Simulation summary

tetragonal IrZr2 (space group I4/mcm) (sheared by +3% between the [100] and [001] axes) was studied in DFT-HSE06 (remark: without LO-TO splitting), where its highest phonon wavenumber at q = 0 (without LO–TO splitting) equals 207 cm-1. Within DFT (LDA), a neutral interstitial Cu atom in tetragonal Zn2MgS3 (space group I-4m2) (30-atom host supercell, chemical potentials taken from the elemental phases) (remark: doubtful: it includes the strain energy of another functional's geometry) is found to have a ΔEf of 2.85 eV. Within r²SCAN+rVV10 with HSE06 band edges, a substitutional Al impurity at the Sn site in 4H-SnS2 (space group P6_3mc) is found to have a full width at half maximum of the emission band at 300 K for electron capture at charge 0 of 0.45 eV. Within DFT-r2SCAN, tetragonal Pd2CaP2 (space group I4/mmm) is found to have an average on-site harmonic force constant for calcium of 73 N/m, an average on-site harmonic force constant for palladium of 69 N/m and an average on-site harmonic force constant for phosphorus of 148 N/m. monoclinic CrBiCa2O6 (space group P2_1/m) was studied in r²SCAN+U shifted to the HSE06 gap, where its nb(589 nm) equals 2.36, its 589 nm refractive index along an indicatrix axis inclined at 23° to a equals 2.51 and its refractive index at 589 nm at 23° to the c axis equals 2.56. A substitutional O impurity at the Sb site in monoclinic SnCdSbP (space group Cc) was studied in r²SCAN+rVV10 with HSE06 band edges, where its (+/−) transition level above the valence band equals 0.37 eV and its (+/−) transition level below the conduction band equals 0.22 eV. Within DFT-PBEsol, ZrVN2 (space group Pmma) (remark: without LO-TO splitting) is found to have a highest phonon wavenumber at q = 0 (without LO–TO splitting) of 746 cm-1. hexagonal Nd3NaGeS7 (space group P6_3) (at a temperature of 600 K) was studied in DFT-r2SCAN, where its lattice thermal conductivity along the a axis equals 1.1 W m-1 K-1, its lattice thermal conductivity κl in the b direction equals 1.1 W m-1 K-1 and its c-axis lattice thermal conductivity equals 1.5 W m-1 K-1. Heusler SnTiRu2 was studied in GW (G₀W₀@HSE06), where its calculated electronic band gap equals 0.42 eV. monoclinic SrCsAsS4 (space group P2_1/m) was studied in DFT-HSE06, where its calculated electronic band gap equals 3.17 eV. tetragonal ZnNi was studied in DFT-r2SCAN, where its mass density equals 8.91 g cm⁻³, its cohesive energy equals 3.32 eV/atom and its electronic DOS g(EF) equals 0.272 per eV per atom. Within DD-r²SCANH, triclinic Hg4Pb2Se3S3 (space group P1) (+2% (001) biaxial strain) is found to have a calculated electronic band gap of 2.04 eV. tetragonal AgPt3Sr2As4 (space group P-4m2) was studied in DFT-r2SCAN, where its Fermi-level DOS including spin-orbit effects equals 0.29 per eV per atom. orthorhombic ScAlN2(100) [wurtzite (11-20)] on an α-BiNbO4(010) substrate was studied in r²SCAN+rVV10, where its work of separation equals 1.58 J/m2, its d_min (film–substrate) equals 2.16 Å and its dipole potential step across the interface equals -0.112 eV. tetragonal AgPd2Y3 (space group P4/mmm) was studied in DFT-r2SCAN, where its Y 4d partial density of states at the Fermi level per eV per Y atom equals 0.75, its Pd 4d partial density of states at the Fermi level per eV per Pd atom equals 0.18 and its Ag 4d partial density of states at the Fermi level per eV per Ag atom equals 0.064. A Cu-site vacancy in tetragonal Al3CuAs2Se2 (space group P-4m2) (growth conditions giving the lowest defect formation energy) was studied in r²SCAN with HSE06 band edges, where its defect formation energy ΔHD,q (q = 0, EF = EV) equals 0.90 eV and its defect formation energy ΔHD,q (q = -1, EF = EV) equals 1.04 eV. Within DFT-r2SCAN, B82-AlZr2 (remark: metallic, and in good metals electrons carry most of the heat) is found to have a bulk-to-shear modulus ratio of 1.84, a longitudinal acoustic velocity of 5.74 km/s, a transverse wave speed cT of 3.22 km/s, an average sound velocity of 3.59 km/s, a characteristic Debye temperature Θ of 390 K and an amorphous limit of the lattice thermal conductivity of 0.90 W m-1 K-1. monoclinic PaLa2K2Se6 (space group C2/m) was studied in r²SCAN+rVV10, where its magnitude of the Pa spin magnetic moment with spin-orbit coupling equals 0.87 μB and its net spin magnetic moment including spin–orbit interaction equals 0.93 μB per formula unit. tetragonal AlNi2Hf2 (space group P4/mbm) was studied in DFT-r2SCAN (remark: metallic, and in good metals electrons carry most of the heat), where its bulk-to-shear modulus ratio equals 2.24, its longitudinal acoustic velocity equals 4.87 km/s, its transverse wave speed cT equals 2.58 km/s, its average sound velocity equals 2.88 km/s, its characteristic Debye temperature Θ equals 342 K and its amorphous limit of the lattice thermal conductivity equals 0.89 W m-1 K-1. Sr4Cu3Zn (space group Pmm2) was studied in DFT-r2SCAN, where its wavelength at the reflectance minimum equals 390 nm and its reflectance at the dip minimum equals 42 %. Within DFT-r2SCAN, orthorhombic OsPuMg2O8 (space group Cmmm) is found to have a me* along b of 1.9 m_0, an electron effective mass along c of 3.2 m_0 and an electron effective mass along [100] of 3.8 m_0. Within r²SCAN+rVV10, orthorhombic ZrP2S6 (space group Fdd2) is found to have an average electron effective mass of 3.10 m_0. trigonal Ge3Si2C (space group P3m1) (+1% (10-10) biaxial strain) was studied in SevenNet-0 (machine-learned potential), where its minimum optical phonon frequency ω_min at the Γ point (imaginary modes negative) equals 70.16 cm-1. Within DFT-r2SCAN, a neutral O vacancy in PbCd2HfO6 (space group R3) (O-rich) is found to have a ΔEf of 2.11 eV.